First-principles data

Within r2SCAN, cubic Ga7 In1 N8 (No. 216) is found to have a magnetic moment per formula unit of 0.00 μB.
Within MS0, tetragonal Co7 Ir1 (No. 139) (remark: another spin order may be lower) is found to have a magnetic moment per formula unit of 13.80 μB.
tetragonal Pt2 Si2 Tm1 (No. 139) was studied in r2SCAN (remark: 4f moments left out), where its magnetic moment per formula unit equals 0.00 μB.
VPtSe2Te2 (P-6m2) was studied in rev-vdW-DF2 (remark: another spin order may be lower), where its magnetic moment per formula unit equals 0.57 μB.
Within r²SCAN+rVV10, monoclinic In1 Te1 (No. 12) is found to have a magnetic moment per formula unit of 0.00 μB.
Within r²SCAN+rVV10, monoclinic Ir1 Mn1 Sb6 (No. 12) is found to have a magnetic moment per formula unit of 0.00 μB.
Within PBEsol+SOC, tetragonal Cd1 Ce2 Pd2 (No. 127) (remark: other calculations of this phase find no net moment) is found to have a magnetic moment per formula unit of 1.06 μB.
AlGeSbO6 (P42nm) was studied in r2SCAN, where its magnetic moment per formula unit equals 0.00 μB.
Within r²SCAN+rVV10, rhombohedral Ca1 Cu4 Ga2 Sr1 (No. 166) is found to have a magnetic moment per formula unit of 0.00 μB.
monoclinic Cl8 O4 W3 (No. 3) was studied in r²SCAN+rVV10, where its magnetic moment per formula unit equals 0.00 μB.
B20 PtAl (P213) was studied in r2SCAN, where its magnetic moment per formula unit equals 0.00 μB.
trigonal Ag4 Au3 Pt2 (No. 164) was studied in r²SCAN+rVV10, where its magnetic moment per formula unit equals 0.00 μB.
Within r²SCAN+rVV10, monoclinic Ge1 S6 W2 (No. 14) is found to have a magnetic moment per formula unit of 0.00 μB.
Within r2SCAN, rhombohedral H5 K1 La5 S4 (No. 160) is found to have a magnetic moment per formula unit of 0.00 μB.
La2NiO4 (I4/mmm) was studied in PBEsol (remark: other calculations of this phase find no net moment), where its magnetic moment per formula unit equals 0.52 μB.
Within vdW-DF2, orthorhombic Co4 Fe1 Pt6 Rh1 (No. 25) (remark: another spin order may be lower) is found to have a magnetic moment per formula unit of 11.90 μB.
Within r²SCAN+rVV10, rhombohedral Ge1 H6 Sr1 (No. 166) is found to have a magnetic moment per formula unit of 0.00 μB.
orthorhombic Al1 As1 O4 (No. 63) was studied in HSE06, where its magnetic moment per formula unit equals 0.00 μB.
Within r²SCAN+rVV10, monoclinic Br2 Te2 Zr1 (No. 12) is found to have a magnetic moment per formula unit of 0.00 μB.
monoclinic Cs2 Hg2 Te4 U1 (No. 10) was studied in r²SCAN+rVV10, where its magnetic moment per formula unit equals 2.00 μB.
monoclinic C1 Ca1 O3 (No. 5) was studied in r²SCAN0, where its magnetic moment per formula unit equals 0.00 μB.
triclinic Br1 Cl1 Pd1 Te1 (No. 2) was studied in r²SCAN+rVV10, where its magnetic moment per formula unit equals 0.00 μB.
β-CuN$_{3}$ was studied in r2SCAN, where its magnetic moment per formula unit equals 0.00 μB.
Within r2SCAN, cubic Ge1 Nb1 Rh1 (No. 216) is found to have a magnetic moment per formula unit of 0.00 μB.